YMg4Ag (P-62m)
functional: r2SCAN
N_4d(E_F) of Y in states/(eV·Y atom): 1.82
N_4d(E_F) of Ag in states/(eV·Ag atom): 0.043

AsBF₁₀Sr (No. 62)
functional: r2SCAN
hole effective mass along [010]: 11 m_e

Ge₂Sc₇Te₂ (No. 44), (010) facet, d_slab = 13.7 Å
functional: r2SCAN
avg. NN distance r_NN: 2.774 Å
film thickness (nucleus to nucleus): 12.47 Å
separation of the closest pair of atoms: 2.634 Å

barium bismuth oxide (Ba₄Bi₂O) (No. 107)
functional: r²SCAN and r²SCAN+rVV10
highest polar longitudinal optical phonon frequency: 244 cm^-1

calcium germanide (Ca₅Ge₃) (No. 140)
functional: r2SCAN
remark: metallic, and in good metals electrons carry most of the heat
K/μ: 1.35
v_l: 5.09 km/s
v_t: 3.11 km/s
average speed of sound: 3.43 km/s
T_Debye: 339 K
minimum lattice thermal conductivity κ_min: 0.69 W m⁻¹ K⁻¹

titanium tantalum oxide (TiTa₂O₆) (No. 136)
functional: r²SCAN+U
modulus of the Ti atomic spin moment with SO coupling: 1.15 Bohr magnetons

D03 triiron silicide
functional: HISS
remark: doubtful
lowest zone-center optical phonon frequency (negative if imaginary): 228.2 cm^-1

alpha-quartz silicon(IV) oxide (No. 154), complex of a C dopant on a Si site and an O interstitial (C(Si)–Oᵢ)
functional: HSE06
remark: the host may rearrange around C_Si–O_i(+2)
defect magnetic moment μ in the q = +2 state: 2 Bohr magnetons

MgHf3Pd4 (P4/mmm)
functional: r2SCAN
spectral width of the indefinite-permittivity range: 0.00 eV
average interband ε₂ between 800 and 2500 nm: 26

film of CrB on 3C-SiC(110)
functional: r²SCAN with HSE06 band edges
remark: this method failed its lab check
n-type Schottky barrier: 0.69 eV
p-type Schottky barrier: 1.54 eV

intermetallic SrCaAu₃ (No. 63)
functional: r2SCAN
resistivity–mean free path product along the worst axis: 25.7 ×10⁻¹⁶ Ω m²

monoclinic monocalcium gallate, Cl dopant on an O site (Cl(O)), site 4e, (x, y, z) = (0.03, 0.53, 0.82), μ limit with the lowest defect E_form
functional: r²SCAN with HSE06 band edges
E_form (E_F at midgap): 0.75 eV

Cu₃S₄Sb (No. 215)
functional: MACE-MPA-0 (machine-learned potential)
Voigt–Reuss–Hill shear modulus: 18.44 GPa
modulus of elasticity (Hill average): 50.46 GPa
C11: 79.31 GPa
C12: 56.14 GPa
C44: 25.18 GPa
isotropic Poisson ratio (VRH): 0.368

CaCrLaMnO₆ (No. 7)
functional: r2SCAN
Curie temperature (Tc): 215 K
mean-field transition temperature T_MF: 305 K
Weiss temperature: -345 K
bandwidth of the spin-wave dispersion: 61 meV

C₄H₉NO₄S (No. 7)
functional: r²SCAN+rVV10
Bader volume averaged over C sites: 6.9 Å^3
Bader volume averaged over H sites: 4.2 Å^3
Bader volume averaged over O sites: 16.3 Å^3
Bader volume averaged over N sites: 14.9 Å^3
Bader volume averaged over S sites: 23.5 Å^3

cesium scandium double molybdate (No. 164), vacancy on the O sublattice (V(O)), most favourable growth environment for this defect, position 6i, (x, y, z) = (0.17, 0.83, 0.35)
functional: r²SCAN with HSE06 band edges
remark: further charges may be stable
E_form (E_F at midgap): 0.62 eV

intermetallic NdAgPb (No. 186)
functional: HSE06
thermoelectric power of the undoped crystal parallel to the a axis at 300 K: -15 μV K⁻¹
thermoelectric power of the undoped crystal parallel to the a axis at 600 K: -22 μV K⁻¹
thermoelectric power of the undoped crystal parallel to the a axis at 900 K: -23 μV K⁻¹
Seebeck coefficient S_c of the undoped material at 300 K: -27 μV K⁻¹
Seebeck coefficient S_c of the undoped material at 600 K: -46 μV K⁻¹
Seebeck coefficient S_c of the undoped material at 900 K: -54 μV K⁻¹

brownmillerite-type GaMnO₅Sr₂
functional: r²SCAN+U and HSE06
elastic modulus c11: 183 GPa
elastic modulus c12: 106 GPa
elastic modulus c13: 92.4 GPa
elastic modulus c22: 195 GPa
elastic modulus c23: 67.6 GPa
elastic modulus c33: 227 GPa

intermetallic ScRhSn (No. 189), 119Sn Mössbauer spectrum
functional: r2SCAN
isomeric shift of Sn referred to CaSnO₃ or SnO₂: 1.63 mm/s
quadrupole splitting ΔE_Q of Sn: -1.18 mm/s
Sn-site V_zz: 13.8 ×10²¹ V/m²
EFG asymmetry parameter η at the Sn site: 0.43

Pb₂Rb₂SSe₂ (No. 12)
functional: r²SCAN+rVV10
effective mass of electrons: 0.51 m_e

Co₂F₂O₃Te (No. 62)
functional: r²SCAN+U
shear modulus μ: 44 GPa
modulus of elasticity: 111 GPa

lanthanum rhodium indium germanide (La₂Rh₄InGe₃) (No. 115)
functional: r2SCAN
absorption cross section per particle volume (C_abs/V) for a small sphere immersed in water, 400 to 700 nm: 18 μm²/μm³
absorption cross section per particle volume (C_abs/V) for a small sphere immersed in water, 700 to 1350 nm: 6.3 μm²/μm³

magnesium nickel fluoride (MgNiF₆) (No. 148), electrons
functional: HSE06 + spin-orbit coupling
remark: The electrons are so heavy that they may hop rather than move in bands, which the calculation assumes
Seebeck coefficient α for a doping density of 1e+18/cm³ at 900 K: -884 μV K⁻¹
Seebeck coefficient α for a doping density of 1e+19/cm³ at 900 K: -686 μV K⁻¹
Seebeck coefficient α for a doping density of 1e+20/cm³ at 900 K: -487 μV K⁻¹
Seebeck coefficient α for a doping density of 1e+21/cm³ at 900 K: -288 μV K⁻¹

BiRhS (P213)
functional: HSE06+D3
volume: 18 A^3/atom

intermetallic Zr₄CoZn₃ (No. 123)
functional: r2SCAN
formation energy per atom: -0.3 eV per atom

La31IrO48 (R-3), (11-20) surface
functional: r2SCAN
surface energy per unit area: 0.9 J/m2

C₁₈H₁₂MnN₂O₄ (No. 2)
functional: r²SCAN+rVV10
2p orbital population per N atom (occupied states): 3.2
mean energy of the filled nitrogen 2p states measured from the valence band edge: -5.25 eV
1s orbital population per H atom (occupied states): 0.6
mean energy of the filled hydrogen 1s states measured from the valence band edge: -7.08 eV
3d orbital population per Mn atom (occupied states): 5.2
mean energy of the filled manganese 3d states measured from the valence band edge: -1.88 eV

Ca4SnGeTe6 (C2/m)
functional: vdW-DF2
remark: doubtful
direction-averaged hole mass m_h (harmonic mean): 0.369 m_e

C14H32CaN10O16 (P-1)
functional: r²SCAN+rVV10
Ca-site V_zz: 0.68 ×10²¹ V/m²
EFG asymmetry parameter η at the Ca site: 0.81
magnitude of the Ca quadrupole coupling constant: 0.675 MHz
position of the highest-frequency peak in the calcium NQR spectrum: 0.134 MHz

Sc3Cu4Ge2 (P-62m)
functional: r2SCAN
Bader volume averaged over Sc sites: 11.1 Å^3
Bader volume averaged over Cu sites: 15.8 Å^3
Bader volume averaged over Ge sites: 22.9 Å^3

titanium orthosilicate (No. 88), +1.5% [110] uniaxial strain
functional: r2SCAN
remark: doubtful
effective mass of electrons: 3.66 m_e

Li2RhGa (F-43m)
functional: r2SCAN
elastic modulus c11: 114 GPa
elastic modulus c12: 78.3 GPa
elastic modulus c44: 62.2 GPa